Calculated properties

InGaSc<sub>2</sub>Al<sub>2</sub>N<sub>6</sub> (space group Cm) by PET-OMat-S (machine-learned potential) → unit-cell volume 310.8 Å³, number of formula units Z 2